NaLiCr2F8 in Immm | DFT-PBE | unit cell volume: 300.6 Å³ | number of atoms in the cell: 24 | volume per atom: 12.53 Å³
C12H8N4S2 in P2_1/c | HSE06+D3 | unit cell volume (52 atoms): 561.6 Å³
HfO2 in Pca2_1 | DFT-PBEsol | unit cell volume: 130.6 Å³ | number of atoms in the cell: 12 | volume per atom: 10.88 Å³
Zn3As2S2Cl8 in C2/m | PET-MAD-S 1.6 (machine-learned potential) | unit cell volume: 835.7 Å³ | number of atoms in the cell: 30
KNaLiI3 in P2_1/m | r²SCAN+rVV10 | unit cell volume: 433.4 Å³ | number of atoms in the cell: 12
Cu2BeSnTe4 in I-4 | r²SCAN+rVV10 | unit cell volume (16 atoms): 426.4 Å³ | volume per atom: 26.65 Å³
As2OS2 in P1 | SevenNet-0+D3(BJ) (machine-learned potential) | unit cell volume: 197.5 Å³ | number of formula units Z: 2
Zr6N in P-31m | DFT (r2SCAN) | unit cell volume: 145.0 Å³ | number of atoms in the cell: 7 | volume per atom: 20.71 Å³
Cs2Na2PoTe in Imma | hybrid DFT (HSE06) | unit cell volume (24 atoms): 1010 Å³ | volume per atom: 42.07 Å³
Sr3GeO in Imma | hybrid DFT (HSE06) | unit cell volume (Z = 4): 515.1 Å³ | volume per atom: 25.75 Å³
ThFe6Ni6 in P4/nmm | DFT (r2SCAN) | unit cell volume (Z = 2): 332.3 Å³
NbCu in P6_3/mmc | PET-OMAD-S (machine-learned potential) | unit cell volume: 64.28 Å³ | number of atoms in the cell: 4
B6P in R-3m | DFT (r2SCAN) | unit cell volume (hexagonal axes): 365.8 Å³ | number of atoms in the cell: 42
AsGaCl6 in R-3 | SevenNet-0 (machine-learned potential) | unit cell volume (hexagonal axes, 24 atoms): 598.9 Å³
AgZn2InTe4 in I-4 | r²SCAN+rVV10 | unit cell volume (Z = 2): 490.7 Å³ | volume per atom: 30.67 Å³
RbTlGeCl5Br in Imm2 | DFT (r2SCAN) | unit cell volume: 501.0 Å³ | number of atoms in the cell: 18